| Formula | Space group | Functional | Remark | Result |
|---|---|---|---|---|
| YTiZn4 | F-43m | r2SCAN | - | ratio of absorption cross-section to particle volume for a small sphere suspended in water at wavelengths of 400 to 700 nm 18 μm²/μm³; ratio of absorption cross-section to particle volume for a small sphere suspended in water at wavelengths of 700 to 1350 nm 5.5 μm²/μm³ |
| Sc4PdPtCu2 | R-3m | r2SCAN | - | elastic constant C11 174 GPa; elastic constant C12 89.4 GPa; elastic constant C13 84.3 GPa; elastic constant C33 179 GPa; elastic constant C44 37.8 GPa; elastic constant C14 -6.6 GPa |
| CaZnSb2 | Pnma | r²SCAN+rVV10 | - | Ca-3d N(E_F) per eV per Ca atom 0.088; Zn-3d N(E_F) per eV per Zn atom 0.001; Sb-5s N(E_F) per eV per Sb atom 0.002; Sb-5p N(E_F) per eV per Sb atom 0.077 |
| GaNbO4 (gallium niobate) | I4_1md | PBEsol | - | lowest q = 0 optical phonon frequency ν_opt (minus sign if imaginary) 36.90 cm⁻¹; ⟨ε_∞⟩ 5.756; mean phonon thermal conductivity κ_ph at a temperature of 300 K 3.516 W/m·K; phonon thermal conductivity perpendicular to the c-axis at 300 K 3.691 W/m·K; phonon thermal conductivity along the c-axis at 300 K 3.166 W/m·K; Tr(κ_L)/3 at 300 K with zero isotopic mass variance 3.518 W/m·K |
| ScPd3Pt | C2/m | r2SCAN | - | Sc 3d electron count per atom (filled states) 1.7; occupied Sc 3d band center relative to the Fermi level -2.80 eV; Pd 4d electron count per atom (filled states) 9.3; occupied Pd 4d band center relative to the Fermi level -2.72 eV; Pt 5d electron count per atom (filled states) 9.0; occupied Pt 5d band center relative to the Fermi level -3.16 eV |
| HfGa4Al | P2_1/m | r2SCAN | - | ΔH_f -0.2 eV per atom |
| BaAuGe | P63/mmc | r2SCAN | - | lightness in the CIE L*a*b* color space 80; color coordinate a* -10; b* 15; colour coordinate C* (CIELAB) 18 |
| Rh2CuSn | P4/mmm | r2SCAN | - | (ρλ)_max (worst transport axis) 17.0 ×10⁻¹⁶ Ω m² |
| HfW2ZrSi4 | Pm | HSE06 | - | calculated band-gap energy 0.0 eV |
| GeSiSe3 | C2/m | r²SCAN+D4 | - | interlayer slip barrier per unit area 2.01 meV/Å^2 |
| Li4Fe7O12 | P2_1 | r²SCAN+U | - | compression modulus 141 GPa |
| Be3Zn/a-HfO2 | - | r²SCAN with HSE06 band edges | a learned potential made the glass; doubtful | p-type SBH 4.39 eV |